Computed values

At the r2SCAN level, Ag2 Al1 Cu1 Y4 [R3̄m, rhombohedral] shows a 3p orbital population per Al atom (occupied states) of 2.6 and an Al 3p-band center vs. EF (occupied states) of -1.84 eV.
According to r²SCAN+U, K3NpF6 [P21/c] has a 2p orbital population per F atom (occupied states) of 5.6 and a centroid of the occupied F 2p PDOS (E_VBM = 0) of -5.65 eV.
According to r2SCAN, Al2 Hf1 Ti1 [P4/mmm, tetragonal] has a 5d orbital population per Hf atom (occupied states) of 3.2, a Hf 5d-band center vs. EF (occupied states) of -2.02 eV, a 3d orbital population per Ti atom (occupied states) of 3.0, a Ti 3d-band center vs. EF (occupied states) of -1.32 eV, a 3p orbital population per Al atom (occupied states) of 2.3 and an Al 3p-band center vs. EF (occupied states) of -2.95 eV.
At the r2SCAN level, O19 Rb2 Si8 Zn2 [C2, monoclinic] shows a 4p orbital population per Rb atom (occupied states) of 6.0, a centroid of the occupied Rb 4p PDOS (E_VBM = 0) of -8.36 eV, a 3d orbital population per Zn atom (occupied states) of 9.9, a centroid of the occupied Zn 3d PDOS (E_VBM = 0) of -3.60 eV, a 3p orbital population per Si atom (occupied states) of 0.9 and a centroid of the occupied Si 3p PDOS (E_VBM = 0) of -5.02 eV.
According to r2SCAN, TaAl2 [Pnma] has a 5d orbital population per Ta atom (occupied states) of 4.3, a Ta 5d-band center vs. EF (occupied states) of -2.55 eV, a 3p orbital population per Al atom (occupied states) of 2.1 and an Al 3p-band center vs. EF (occupied states) of -4.07 eV.
At the r2SCAN level, BaGa2Ge2 [Cmcm] shows a 4s orbital population per Ge atom (occupied states) of 1.4, a Ge 4s-band center vs. EF (occupied states) of -8.83 eV, a 4p orbital population per Ge atom (occupied states) of 3.0 and a Ge 4p-band center vs. EF (occupied states) of -3.30 eV.
According to r2SCAN, Zr2GaSb3 [P-4m2] has a 4d orbital population per Zr atom (occupied states) of 3.2, a Zr 4d-band center vs. EF (occupied states) of -1.96 eV, a 4s orbital population per Ga atom (occupied states) of 1.2, a Ga 4s-band center vs. EF (occupied states) of -6.27 eV, a 4p orbital population per Ga atom (occupied states) of 2.2 and a 5s orbital population per Sb atom (occupied states) of 1.5.
According to r2SCAN, Cu1 Ir1 Mg1 Sn1 [F4̄3m, cubic] has a 5p orbital population per Sn atom (occupied states) of 3.3 and a Sn 5p-band center vs. EF (occupied states) of -4.37 eV.